NbPt6Cu intermetallic (#123) / r2SCAN (remark: metallic, and in good metals electrons carry most of the heat) / B/G: 2.82 / speed of longitudinal sound waves: 4.53 km s⁻¹ / transverse elastic wave velocity v_t: 2.22 km s⁻¹ / Debye sound velocity v_D: 2.50 km s⁻¹ / θ_D: 301 K / minimum phonon thermal conductivity: 0.82 W/(m K)
magnesium cobalt rhodium germanide (MgCoRhGe) (#216) / r2SCAN (remark: metallic, and in good metals electrons carry most of the heat) / B/G: 2.10 / speed of longitudinal sound waves: 5.48 km s⁻¹ / transverse elastic wave velocity v_t: 2.96 km s⁻¹ / Debye sound velocity v_D: 3.30 km s⁻¹ / θ_D: 415 K / minimum phonon thermal conductivity: 1.1 W/(m K)
αII-VO(PO4) / r2SCAN+rVV10 / B/G: 1.02 / speed of longitudinal sound waves: 5.82 km s⁻¹ / transverse elastic wave velocity v_t: 3.79 km s⁻¹ / Debye sound velocity v_D: 4.16 km s⁻¹ / θ_D: 552 K / minimum phonon thermal conductivity: 1.5 W/(m K)
lanthanum gold gallium silicide (La2Au4Ga3Si) (#115) / r2SCAN (remark: metallic, and in good metals electrons carry most of the heat) / B/G: 2.83 / speed of longitudinal sound waves: 3.81 km s⁻¹ / transverse elastic wave velocity v_t: 1.87 km s⁻¹ / Debye sound velocity v_D: 2.10 km s⁻¹ / θ_D: 228 K / minimum phonon thermal conductivity: 0.56 W/(m K)
magnesium nickel fluoride (MgNi2F6) (#162) / r2SCAN+U / B/G: 2.16 / speed of longitudinal sound waves: 6.37 km s⁻¹ / transverse elastic wave velocity v_t: 3.41 km s⁻¹ / Debye sound velocity v_D: 3.81 km s⁻¹ / θ_D: 512 K / minimum phonon thermal conductivity: 1.5 W/(m K)
Y6As2PTe3 (#12) / r2SCAN+rVV10 (remark: metallic, and in good metals electrons carry most of the heat) / B/G: 1.55 / speed of longitudinal sound waves: 4.94 km s⁻¹ / transverse elastic wave velocity v_t: 2.91 km s⁻¹ / Debye sound velocity v_D: 3.22 km s⁻¹ / θ_D: 323 K / minimum phonon thermal conductivity: 0.68 W/(m K)
vanadium gallium nitride (V3Ga2N) (#213) / r2SCAN (remark: metallic, and in good metals electrons carry most of the heat) / B/G: 1.75 / speed of longitudinal sound waves: 7.24 km s⁻¹ / transverse elastic wave velocity v_t: 4.12 km s⁻¹ / Debye sound velocity v_D: 4.58 km s⁻¹ / θ_D: 600 K / minimum phonon thermal conductivity: 1.7 W/(m K)
copper gold aluminum oxide (CuAuAl2O4) (#187) / r2SCAN / B/G: 2.34 / speed of longitudinal sound waves: 6.36 km s⁻¹ / transverse elastic wave velocity v_t: 3.32 km s⁻¹ / Debye sound velocity v_D: 3.71 km s⁻¹ / θ_D: 505 K / minimum phonon thermal conductivity: 1.5 W/(m K)
Ba3SrIrO6 (R-3c) / r2SCAN / B/G: 2.18 / speed of longitudinal sound waves: 4.72 km s⁻¹ / transverse elastic wave velocity v_t: 2.52 km s⁻¹ / Debye sound velocity v_D: 2.82 km s⁻¹ / θ_D: 327 K / minimum phonon thermal conductivity: 0.83 W/(m K)
C5H5AgO4 (C2/c) / r2SCAN+rVV10 / B/G: 2.43 / speed of longitudinal sound waves: 2.77 km s⁻¹ / transverse elastic wave velocity v_t: 1.43 km s⁻¹ / Debye sound velocity v_D: 1.60 km s⁻¹ / θ_D: 221 K / minimum phonon thermal conductivity: 0.68 W/(m K)
Th2(BO4)(PO4) (P21/c) / r2SCAN / B/G: 2.43 / speed of longitudinal sound waves: 5.46 km s⁻¹ / transverse elastic wave velocity v_t: 2.82 km s⁻¹ / Debye sound velocity v_D: 3.15 km s⁻¹ / θ_D: 418 K / minimum phonon thermal conductivity: 1.2 W/(m K)
Hf3Mn2Ni (P4/mmm) / r2SCAN (remark: metallic, and in good metals electrons carry most of the heat) / B/G: 2.33 / speed of longitudinal sound waves: 4.60 km s⁻¹ / transverse elastic wave velocity v_t: 2.40 km s⁻¹ / Debye sound velocity v_D: 2.69 km s⁻¹ / θ_D: 320 K / minimum phonon thermal conductivity: 0.84 W/(m K)
Ruddlesden-Popper Sr2TiO4 (I4/mmm) / r2SCAN / B/G: 1.69 / speed of longitudinal sound waves: 7.05 km s⁻¹ / transverse elastic wave velocity v_t: 4.06 km s⁻¹ / Debye sound velocity v_D: 4.51 km s⁻¹ / θ_D: 562 K / minimum phonon thermal conductivity: 1.5 W/(m K)
vanadium iron germanide (VFe6Ge) (#123) / r2SCAN (remark: metallic, and in good metals electrons carry most of the heat) / B/G: 2.32 / speed of longitudinal sound waves: 5.21 km s⁻¹ / transverse elastic wave velocity v_t: 2.72 km s⁻¹ / Debye sound velocity v_D: 3.05 km s⁻¹ / θ_D: 396 K / minimum phonon thermal conductivity: 1.1 W/(m K)
barium praseodymium scandium oxide (BaPr2Sc2O7) (#136) / r2SCAN / B/G: 1.95 / speed of longitudinal sound waves: 6.41 km s⁻¹ / transverse elastic wave velocity v_t: 3.54 km s⁻¹ / Debye sound velocity v_D: 3.94 km s⁻¹ / θ_D: 482 K / minimum phonon thermal conductivity: 1.3 W/(m K)
TaVMo6 intermetallic (#65) / r2SCAN (remark: metallic, and in good metals electrons carry most of the heat) / B/G: 2.28 / speed of longitudinal sound waves: 6.15 km s⁻¹ / transverse elastic wave velocity v_t: 3.23 km s⁻¹ / Debye sound velocity v_D: 3.62 km s⁻¹ / θ_D: 431 K / minimum phonon thermal conductivity: 1.1 W/(m K)